[revPBE] zinc-blende CdTe (#216), (110) surface plane, 9.2 Å thick (remark: doubtful: it includes the strain energy of another functional's geometry): specific surface energy = 0.1 J/m2